Compound & Space group & System & Theory & Result \\
\hline
V3Ni2Pb2AgO12 & I41/acd, no. 142 & temperature: 300 & Boltzmann equation in r²SCAN+U & average frequency-normalised phonon broadening at 300 K at the r2SCAN+U level 4.6 %; r2SCAN+U coherence fraction κC/(κP + κC) at 300 K 52 % \\
lanthanum vanadium oxide La2VO5 & Pnma, no. 62 & temperature: 300 & Boltzmann equation in r²SCAN+U & average frequency-normalised phonon broadening at 300 K at the r2SCAN+U level 4.4 %; relative contribution of phonon coherences to the lattice thermal conductivity at 300 K (BTE, r2SCAN+U) 18.66 % \\